{"compound": "Lu2RuCF2", "space_group": "Immm", "method": "r2SCAN", "volume [Å³ per atom]": 14}
{"compound": "Ca2Ag3TaO6", "space_group": "C2/m", "method": "r2SCAN", "volume [Å³ per atom]": 15}